Simulation summary

According to r2SCAN, rhombohedral InAgS$_2$ (R$\bar{3}$m) has a ρ of 5.97 g/cm³, a decomposition energy (negative if stable) of 44 meV atom⁻¹ and an atomization energy per atom of 3.33 eV atom⁻¹. Experiment gives InAgS2 (chalcopyrite, I-42d) a density of 4.97 g/cm³.
At the r2SCAN+rVV10 level, monoclinic Lu$_2$Se$_3$ (C2/m) shows a ρ of 7.65 g/cm³ and an atomization energy per atom of 5.48 eV atom⁻¹.
According to optB88-vdW, rhombohedral PbTl$_3$SBr$_3$ (R3m) has a ρ of 7.02 g/cm³.
At the r2SCAN+rVV10 level, Cs2AgSb (Cmcm) shows a ρ of 5.04 g/cm³, a decomposition energy (negative if stable) of -19 meV atom⁻¹ and an atomization energy per atom of 2.38 eV atom⁻¹.
According to r2SCAN+rVV10, orthorhombic BaCl2 (Pnma) has a ρ of 3.99 g/cm³, a decomposition energy (negative if stable) of -2892 meV atom⁻¹ and an atomization energy per atom of 4.65 eV atom⁻¹. Experiment gives BaCl2 (Pnma) a density of 3.86 g/cm³ (anhydrous) and a cohesive energy of 312 kcal/mol.
At the r2SCAN level, tetragonal IrCaBaH$_5$ (P4/nmm) shows a ρ of 5.53 g/cm³, a decomposition energy (negative if stable) of 29 meV atom⁻¹ and an atomization energy per atom of 3.53 eV atom⁻¹.
At the r2SCAN+rVV10 level, tetragonal Al$_2$Ir$_2$LaB (P4/mmm) shows a ρ of 9.73 g/cm³, an atomization energy per atom of 6.25 eV atom⁻¹ and a DOS at E$_F$ of 0.491 per eV per atom.
According to r2SCAN, tetragonal OsWTa (P4mm) has a ρ of 19.25 g/cm³, an atomization energy per atom of 8.15 eV atom⁻¹ and a DOS at E$_F$ of 0.79 per eV per atom.
At the r2SCAN level, orthorhombic Zn$_7$Ag$_2$Ca$_9$ (Pmmm) shows a ρ of 3.34 g/cm³, a decomposition energy (negative if stable) of 65 meV atom⁻¹, an atomization energy per atom of 2.14 eV atom⁻¹ and a DOS at E$_F$ of 0.70 per eV per atom.
According to r2SCAN, tetragonal CuKF$_2$ (I4$_1$/amd) has a ρ of 3.58 g/cm³ and an atomization energy per atom of 3.63 eV atom⁻¹.
According to r2SCAN+rVV10, tetragonal AgBaSeF (P4/nmm) has a ρ of 6.48 g/cm³, a decomposition energy (negative if stable) of -64 meV atom⁻¹ and an atomization energy per atom of 4.55 eV atom⁻¹.
At the r2SCAN level, tetragonal OsWTa$_2$ (P4/mmm) shows a ρ of 18.71 g/cm³, an atomization energy per atom of 8.35 eV atom⁻¹ and a DOS at E$_F$ of 0.278 per eV per atom.
At the r2SCAN level, tetragonal InBe$_2$Cu$_5$ (P4/mmm) shows a ρ of 8.03 g/cm³, a decomposition energy (negative if stable) of 25 meV atom⁻¹, an atomization energy per atom of 3.73 eV atom⁻¹ and a DOS at E$_F$ of 0.22 per eV per atom.
At the r2SCAN+rVV10 level, cubic BiRhHf (F$\bar{4}$3m) shows a ρ of 12.69 g/cm³, a decomposition energy (negative if stable) of -113 meV atom⁻¹ and an atomization energy per atom of 5.76 eV atom⁻¹.
At the r2SCAN level, orthorhombic GaTb$_3$O$_6$ (Cmc2$_1$) shows a ρ of 7.95 g/cm³ and a decomposition energy (negative if stable) of -7 meV atom⁻¹.
At the r2SCAN level, monoclinic Zn$_3$H$_2$Cl$_4$ (C2) shows a ρ of 2.92 g/cm³, a decomposition energy (negative if stable) of 37 meV atom⁻¹ and an atomization energy per atom of 2.47 eV atom⁻¹.
At the r2SCAN+rVV10 level, orthorhombic PtCd$_2$S$_4$ (Cmmm) shows a ρ of 6.02 g/cm³, a decomposition energy (negative if stable) of 62 meV atom⁻¹ and an atomization energy per atom of 3.59 eV atom⁻¹.
According to r2SCAN, hexagonal BeZr$_2$C$_2$ (P6$_3$/mmc) has a ρ of 6.23 g/cm³, an atomization energy per atom of 6.87 eV atom⁻¹ and a DOS at E$_F$ of 0.091 per eV per atom.
At the r2SCAN level, trigonal Cu$_2$YBaGe$_2$ (P$\bar{3}$m1) shows a ρ of 6.23 g/cm³, a decomposition energy (negative if stable) of 15 meV atom⁻¹, an atomization energy per atom of 4.22 eV atom⁻¹ and a DOS at E$_F$ of 0.44 per eV per atom.
According to r2SCAN, orthorhombic IrCa$_2$LiN$_2$ (Pmmm) has a ρ of 5.19 g/cm³, a decomposition energy (negative if stable) of 5 meV atom⁻¹, an atomization energy per atom of 4.50 eV atom⁻¹ and a DOS at E$_F$ of 0.12 per eV per atom.
At the r2SCAN level, Sr3In2P4 (Pnnm) shows a ρ of 4.20 g/cm³, a decomposition energy (negative if stable) of -14 meV atom⁻¹ and an atomization energy per atom of 3.66 eV atom⁻¹. In experiments on Sr3In2P4 (Pnnm), the density is 4.28 g/cm³ (orthorhombic, X-ray density).
At the r2SCAN level, TeSe2 (C2) shows a ρ of 5.08 g/cm³, a decomposition energy (negative if stable) of -3 meV atom⁻¹ and an atomization energy per atom of 2.45 eV atom⁻¹.
According to r2SCAN+rVV10, Hf4C2NCl2 (P-3m1) has a ρ of 10.13 g/cm³, a decomposition energy (negative if stable) of 35 meV atom⁻¹, an atomization energy per atom of 7.16 eV atom⁻¹ and a DOS at E$_F$ of 0.27 per eV per atom.
According to r2SCAN, tetragonal Al$_2$MnZr (P4/mmm) (no spin) has a ρ of 5.35 g/cm³, an atomization energy per atom of 4.17 eV atom⁻¹ and a DOS at E$_F$ of 1.304 per eV per atom.